r²SCAN+rVV10 gives WO3(NO)(NO3) (Cm, no. 8) a cell volume V of 271.4 Å³ and a number of formula units Z of 2. r2SCAN meta-GGA predicts that P2TeO4F6 (Fdd2) has a cell volume (Z = 8) of 1753 Å³. r2SCAN meta-GGA predicts that PbTe2 (Pnnm, no. 58) has a unit-cell volume of 237.3 Å³, a number of formula units Z of 2 and a volume per atom of 39.55 Å³. r2SCAN meta-GGA gives GePb3 (I-42d, no. 122) a unit cell volume (16 atoms) of 586.8 Å³. r2SCAN meta-GGA predicts that Ti3Mo5 (C2/m, no. 12) has a unit cell volume (16 atoms) of 251.6 Å³. r2SCAN meta-GGA predicts that LiSrCu2F7 (P1, no. 1) has a cell volume V (Z = 2) of 277.6 Å³. WC gives Ba2RuH6 (Fm-3m, no. 225) a conventional cell volume of 503.0 Å³ and a number of formula units Z of 4. DFT (PBEsol) gives Y3Zn (P4/mmm, no. 123) a conventional cell volume (4 atoms) of 105.9 Å³ and a volume per atom of 26.47 Å³. DFT (PBE) gives zinc-blende ZnS (F-43m, no. 216) a volume of the unit cell (8 atoms) of 161.4 Å³ and a volume per atom of 20.18 Å³. B1WC predicts that ordered BeSe0.5S0.5 (Cmmm, no. 65) has a volume of the unit cell of 258.2 Å³, a number of atoms in the cell of 16 and a volume per atom of 16.14 Å³. r2SCAN meta-GGA gives LaCoNb2O7Br (P4/mmm, no. 123) a unit cell volume of 178.7 Å³ and a number of atoms in the cell of 12. r²SCAN+rVV10 gives Pt3S2 (R-3m) a volume of the unit cell (hexagonal axes) of 320.9 Å³ and a number of formula units Z of 3. r²SCAN+rVV10 predicts that CdTe (P6422) has a volume of the unit cell (Z = 3) of 185.3 Å³. PET-OMAD-S (machine-learned potential) gives BaPb3 (R-3m, no. 166) a conventional cell volume (hexagonal axes) of 1176 Å³ and a number of atoms in the cell of 36. r²SCAN+rVV10 gives Sc2S5 (P-1) a unit-cell volume of 1389 Å³ and a number of formula units Z of 9. DFT (PBEsol) gives Ta2GeC (P63/mmc) a unit cell volume (Z = 2) of 111.5 Å³. r²SCAN+rVV10 gives TlAuH2F8 (P-1, no. 2) a unit cell volume (12 atoms) of 134.6 Å³. revPBE gives HfPtSn (F-43m, no. 216) a unit cell volume (12 atoms) of 264.1 Å³. PET-OMat-S (machine-learned potential) gives NiGe (P4/nmm) a cell volume (4 atoms) of 53.02 Å³ and a volume per atom of 13.26 Å³. HSE06 hybrid DFT predicts that alpha-quartz GeO2 (P3121, no. 152) has a unit cell volume of 126.7 Å³, a number of formula units Z of 3 and a volume per atom of 14.08 Å³. r2SCAN meta-GGA gives La2YIn3Se6 (C2/m, no. 12) a volume of the conventional unit cell (Z = 2) of 739.0 Å³ and a volume per atom of 30.79 Å³. AM05 predicts that Al2B2As3P (Pm, no. 6) has a unit cell volume of 137.4 Å³ and a number of atoms in the cell of 8. DFT (PBEsol) predicts that TaWNbP3 (Cm, no. 8) has a cell volume (Z = 2) of 180.7 Å³. PET-OMat-S (machine-learned potential) predicts that Ru3RhCo2Al6 (Cm, no. 8) has a unit cell volume (24 atoms) of 310.7 Å³.